Simulation summary

According to r2SCAN+rVV10, bilayer MgB2Se6 has a normal stiffness of 47.8 GPa/nm, a shear stiffness of 8.05 GPa/nm and a gap between the layers' outermost nuclei of 2.42 Å.